[r2SCAN] intermetallic Au2CuGa (P4/mmm): absorption cross section per unit volume of a small sphere in water from 400 to 700 nm = 19 μm²/μm³, absorption cross section per unit volume of a small sphere in water from 700 to 1350 nm = 3.2 μm²/μm³
[r2SCAN] Sr5Ge2Si (I4/mcm): absorption cross section per unit volume of a small sphere in water from 400 to 700 nm = 14 μm²/μm³, absorption cross section per unit volume of a small sphere in water from 700 to 1350 nm = 3.7 μm²/μm³
[r2SCAN] Ni6Ga8Si (R-3): absorption cross section per unit volume of a small sphere in water from 400 to 700 nm = 15 μm²/μm³, absorption cross section per unit volume of a small sphere in water from 700 to 1350 nm = 6.8 μm²/μm³
[r2SCAN] intermetallic La2IrCu3 (Fmmm): absorption cross section per unit volume of a small sphere in water from 400 to 700 nm = 15 μm²/μm³, absorption cross section per unit volume of a small sphere in water from 700 to 1350 nm = 6.2 μm²/μm³
[r2SCAN] Y2Sc2Ge2O (I4/mmm): absorption cross section per unit volume of a small sphere in water from 400 to 700 nm = 16 μm²/μm³, absorption cross section per unit volume of a small sphere in water from 700 to 1350 nm = 6.7 μm²/μm³
[r2SCAN] calcium cobalt ruthenium arsenide CaCoRuAs2 (I-4m2): absorption cross section per unit volume of a small sphere in water from 400 to 700 nm = 21 μm²/μm³, absorption cross section per unit volume of a small sphere in water from 700 to 1350 nm = 6.4 μm²/μm³
[r2SCAN] zirconium gold tin carbide Zr4AuSnC2 (P-6m2): absorption cross section per unit volume of a small sphere in water from 400 to 700 nm = 15 μm²/μm³, absorption cross section per unit volume of a small sphere in water from 700 to 1350 nm = 6.7 μm²/μm³
[r2SCAN] intermetallic Sc5AgIn4 (P4/mmm): absorption cross section per unit volume of a small sphere in water from 400 to 700 nm = 17 μm²/μm³, absorption cross section per unit volume of a small sphere in water from 700 to 1350 nm = 6.5 μm²/μm³
[r2SCAN] calcium silver aluminum germanide Ca2Ag3AlGe4 (P-4m2): absorption cross section per unit volume of a small sphere in water from 400 to 700 nm = 15 μm²/μm³, absorption cross section per unit volume of a small sphere in water from 700 to 1350 nm = 6.4 μm²/μm³
[r2SCAN] intermetallic Y2Pd2Ga3 (C2/m): absorption cross section per unit volume of a small sphere in water from 400 to 700 nm = 22 μm²/μm³, absorption cross section per unit volume of a small sphere in water from 700 to 1350 nm = 4.8 μm²/μm³
[r2SCAN] intermetallic Y3In (Immm): absorption cross section per unit volume of a small sphere in water from 400 to 700 nm = 18 μm²/μm³, absorption cross section per unit volume of a small sphere in water from 700 to 1350 nm = 7.2 μm²/μm³
[r2SCAN] intermetallic LaYPdAu (Amm2): absorption cross section per unit volume of a small sphere in water from 400 to 700 nm = 24 μm²/μm³, absorption cross section per unit volume of a small sphere in water from 700 to 1350 nm = 7.7 μm²/μm³
[r2SCAN] Sc6C2PS3 (C2/m): absorption cross section per unit volume of a small sphere in water from 400 to 700 nm = 10 μm²/μm³, absorption cross section per unit volume of a small sphere in water from 700 to 1350 nm = 5.9 μm²/μm³
[r2SCAN] NiRh6Pt (P4/mmm): absorption cross section per unit volume of a small sphere in water from 400 to 700 nm = 7.9 μm²/μm³, absorption cross section per unit volume of a small sphere in water from 700 to 1350 nm = 1.7 μm²/μm³
[r2SCAN] Ti6PtTe2 (P-62m): absorption cross section per unit volume of a small sphere in water from 400 to 700 nm = 13 μm²/μm³, absorption cross section per unit volume of a small sphere in water from 700 to 1350 nm = 3.9 μm²/μm³
[r2SCAN] Sc2Cu4As5 (I4/mmm): absorption cross section per unit volume of a small sphere in water from 400 to 700 nm = 17 μm²/μm³, absorption cross section per unit volume of a small sphere in water from 700 to 1350 nm = 5.5 μm²/μm³